According to r2SCAN meta-GGA, LiSH (Ama2) has a unit cell volume of 188.6 Å³ and a number of formula units Z of 4.
According to GGA-PBEsol, InAlNSb (P3m1) has a unit cell volume (8 atoms) of 155.9 Å³.
According to r2SCAN+rVV10, In2GeTe (P-4m2, No. 115) has a unit cell volume of 128.7 Å³, a number of atoms in the cell of 4 and a volume per atom of 32.18 Å³.
According to rev-vdW-DF2, Sn2SrBaN4 (I-4, No. 82) has a unit cell volume of 291.5 Å³, a number of formula units Z of 2 and a volume per atom of 18.22 Å³.
According to r2SCAN meta-GGA, Sc4HfAl2 (R-3m) has a unit cell volume (hexagonal axes) of 449.6 Å³, a number of formula units Z of 3 and a volume per atom of 21.41 Å³.
At the GGA-PBEsol level, CeRu2Si2 (I4/mmm) shows a unit cell volume (10 atoms) of 165.6 Å³ and a volume per atom of 16.56 Å³.
At the optPBE-vdW level, AgNb5 (Cmmm, No. 65) shows a unit cell volume (12 atoms) of 217.3 Å³ and a volume per atom of 18.11 Å³.
At the PET-MAD-S 1.6 (machine-learned potential) level, AgAuCl6 (R-3, No. 148) shows a unit cell volume (hexagonal axes, 24 atoms) of 582.4 Å³ and a volume per atom of 24.27 Å³.
At the SevenNet-0 (machine-learned potential) level, Al2SbAs (P-4m2) shows a unit cell volume of 106.2 Å³ and a number of formula units Z of 1.
According to PET-OMAD-S+D3(BJ) (machine-learned potential), Bi2Sb2STe3Se2 (Pm, No. 6) has a unit cell volume of 278.6 Å³ and a number of atoms in the cell of 10.
At the MACE-MPA-0 (machine-learned potential) level, Al5CuAg4 (P4/mmm, No. 123) shows a unit cell volume of 160.5 Å³ and a number of formula units Z of 1.
According to r2SCAN+U, MoTaCrO6 (C2/c, No. 15) has a unit cell volume of 394.6 Å³ and a number of atoms in the cell of 36.
According to GGA-PBEsol, Ba2ScN4 (I4/mmm) has a unit cell volume (Z = 2) of 242.9 Å³.
According to GGA-PBE, KF (Fm-3m) has a unit cell volume (Z = 4) of 159.2 Å³.
At the r2SCAN+rVV10 level, InCd2AgS4 (Cmmm, No. 65) shows a unit cell volume (Z = 2) of 317.0 Å³.
According to PET-OMat-S (machine-learned potential), VTi2CN2 (I4mm, No. 107) has a unit cell volume (12 atoms) of 114.2 Å³.
According to PET-OMat-S (machine-learned potential), Zr2HfN3 (Cmcm, No. 63) has a unit cell volume (24 atoms) of 287.4 Å³.
At the GGA-PBEsol level, NbInO4 (I41/a, No. 88) shows a unit cell volume of 273.6 Å³, a number of formula units Z of 4 and a volume per atom of 11.40 Å³.
According to r2SCAN meta-GGA, Y3RhAl3Ge2 (P-62m) has a unit cell volume of 176.9 Å³ and a number of formula units Z of 1.
According to r2SCAN+rVV10, Ni2BaSi2 (Cmcm, No. 63) has a unit cell volume (20 atoms) of 388.6 Å³ and a volume per atom of 19.43 Å³.
According to r2SCAN meta-GGA, Sr2PdAg3Sn4 (P-4m2) has a unit cell volume of 250.3 Å³ and a number of atoms in the cell of 10.
At the rev-vdW-DF2 level, Ni2RuMo (I4/mmm, No. 139) shows a unit cell volume of 100.2 Å³ and a number of atoms in the cell of 8.
At the GGA-PBEsol level, RbCo2As2 (I4/mmm) shows a unit cell volume of 196.9 Å³, a number of formula units Z of 2 and a volume per atom of 19.69 Å³.
According to PET-OMAD-S (machine-learned potential), AlRu3Ta4 (P4/mmm, No. 123) has a unit cell volume of 126.1 Å³, a number of formula units Z of 1 and a volume per atom of 15.76 Å³.
At the r2SCAN meta-GGA level, Al3VZr2 (R-3m, No. 166) shows a unit cell volume (hexagonal axes, Z = 3) of 322.0 Å³.
According to HSE06 hybrid DFT, Ti3Si5 (P-62m) has a unit cell volume of 112.5 Å³ and a number of atoms in the cell of 8.
According to r2SCAN meta-GGA, Zr2WHfC4 (R-3m, No. 166) has a unit cell volume (hexagonal axes, 24 atoms) of 290.9 Å³.
According to DFT-LDA, body-centered cubic Au (remark: doubtful) has a unit cell volume (2 atoms) of 33.82 Å³.
According to r2SCAN meta-GGA, Ti6ZnN4 (Cmcm, No. 63) has a unit cell volume of 494.6 Å³, a number of atoms in the cell of 44 and a volume per atom of 11.24 Å³.
At the r2SCAN meta-GGA level, MoCaO3 (P-1, No. 2) shows a unit cell volume (Z = 2) of 123.8 Å³.
At the r2SCAN meta-GGA level, LiBiF6 (R-3) shows a unit cell volume (hexagonal axes) of 316.8 Å³, a number of formula units Z of 3 and a volume per atom of 13.20 Å³.
At the HSE06 hybrid DFT level, Mg2Pb10Te3Se6S3 (I4/mmm, No. 139) shows a unit cell volume of 1391 Å³ and a number of formula units Z of 2.